First-principles data

| compound | space group | theory | remark | result |
|---|---|---|---|---|
| B1 TiC | - | DFT-PBE | - | unit cell volume 81.34 Å³; number of atoms in the cell 8 |
| MgBa2S3 | Immm, #71 | DFT-r2SCAN | - | unit cell volume (12 atoms) 334.0 Å³ |
| FeTi4 | I4/m, #87 | DFT-PBEsol | - | unit cell volume 148.4 Å³; number of atoms in the cell 10; volume per atom 14.84 Å³ |
| C18H10FeN6Pd | Pnnm, #58 | r²SCAN+rVV10 | - | unit cell volume 847.4 Å³; number of formula units Z 2 |
| Mn5MgSSe5 | Cm, #8 | DFT-PBEsol | not the ground state | unit cell volume (24 atoms) 434.0 Å³ |
| B1 SrTe | - | TPSS | - | unit cell volume 303.0 Å³; number of atoms in the cell 8; volume per atom 37.88 Å³ |
| NaInO2 | R-3m | PBEsol+D3 | - | unit cell volume (hexagonal axes, 12 atoms) 148.1 Å³ |
| WFe2 | Fd-3m | DFT-HSE06 | - | unit cell volume 321.5 Å³; number of formula units Z 8; volume per atom 13.40 Å³ |
| Ca2AcCu3O6 | P4/mmm | r²SCAN+rVV10 | - | unit cell volume 150.2 Å³; number of formula units Z 1 |
| Co5Fe | P-62m, #189 | DFT-PBEsol | - | unit cell volume 63.04 Å³; number of atoms in the cell 6 |
| C10H13NO6 | P1, #1 | r²SCAN+rVV10 | - | unit cell volume 517.2 Å³; number of atoms in the cell 60 |
| MgPd6In | P4/mmm | rev-vdW-DF2 | - | unit cell volume 127.2 Å³; number of atoms in the cell 8 |
| In7N3As3Sb | Imm2, #44 | DFT-r2SCAN | - | unit cell volume 642.3 Å³; number of atoms in the cell 28 |
| RhAuF4 | Cmmm, #65 | vdW-DF3-opt1 | - | unit cell volume (12 atoms) 180.7 Å³; volume per atom 15.06 Å³ |
| Na2CsP | R-3m, #166 | DFT-r2SCAN | - | unit cell volume (hexagonal axes) 389.1 Å³; number of atoms in the cell 12 |
| Pt3Si2 | P-3m1 | PET-OMAD-S (machine-learned potential) | - | unit cell volume (Z = 1) 78.51 Å³ |